First-principles data

Formula; Space group; Case; Functional; Result
Ba2 Ir1 Rh1 Zn6; R-3m; 193Ir Mössbauer spectrum; DFT (r2SCAN); isomer shift at Ir nuclei with respect to a metallic Ir absorber 0.52 mm/s
In3 Ir1 Y4; P4/mmm; 193Ir Mössbauer spectrum; DFT (r2SCAN); isomer shift at Ir nuclei with respect to a metallic Ir absorber 1.64 mm/s
MgIrGe; Pnma; 193Ir Mössbauer spectrum; DFT (r2SCAN); isomer shift at Ir nuclei with respect to a metallic Ir absorber -0.11 mm/s
BiIr2O6; P-31m; 193Ir Mössbauer spectrum; DFT (r2SCAN); isomer shift at Ir nuclei with respect to a metallic Ir absorber -0.66 mm/s
WTcIr2; Cmcm; 193Ir Mössbauer spectrum; DFT (r2SCAN); isomer shift at Ir nuclei with respect to a metallic Ir absorber 0.91 mm/s
Ga4 Ir1 Pt1 Sc2; Amm2; 193Ir Mössbauer spectrum; DFT (r2SCAN); isomer shift at Ir nuclei with respect to a metallic Ir absorber 0.42 mm/s
Ir2 Mn1 Te6; C2/m; 193Ir Mössbauer spectrum; DFT (r2SCAN); isomer shift at Ir nuclei with respect to a metallic Ir absorber -0.65 mm/s
B1 Ir4 Mg2 Sc2; I4/mmm; 193Ir Mössbauer spectrum; DFT (r2SCAN); isomer shift at Ir nuclei with respect to a metallic Ir absorber 0.56 mm/s
Ir1 Rh2 W1; Ama2; 193Ir Mössbauer spectrum; DFT (r2SCAN); isomer shift at Ir nuclei with respect to a metallic Ir absorber 0.80 mm/s
Ga2 In1 Ir2 Ni1 Zr3; Amm2; 193Ir Mössbauer spectrum; DFT (r2SCAN); isomer shift at Ir nuclei with respect to a metallic Ir absorber 1.37 mm/s
Ba1 In12 Ir6; R-3m; 193Ir Mössbauer spectrum; DFT (r2SCAN); isomer shift at Ir nuclei with respect to a metallic Ir absorber -0.52 mm/s
Fe1 Ir1 Nb6; Pm-3; 193Ir Mössbauer spectrum; DFT (r2SCAN); "isomer shift at Ir nuclei with respect to a metallic Ir absorber 1.79 mm/s; iridium quadrupole splitting Δ 0.00 mm/s"
Ir2 Se2 Y7; Imm2; 193Ir Mössbauer spectrum; DFT (r2SCAN); isomer shift at Ir nuclei with respect to a metallic Ir absorber 2.42 mm/s
In8 Ir1 Sr2; P4/mmm; 193Ir Mössbauer spectrum; DFT (r2SCAN); isomer shift at Ir nuclei with respect to a metallic Ir absorber -0.67 mm/s
Ir1 Mn1 Nb1 Ni1; Pmmm; 193Ir Mössbauer spectrum; DFT (r2SCAN); isomer shift at Ir nuclei with respect to a metallic Ir absorber 1.41 mm/s
NdIr4B4; P42/n; 193Ir Mössbauer spectrum; DFT (r2SCAN); isomer shift at Ir nuclei with respect to a metallic Ir absorber 0.08 mm/s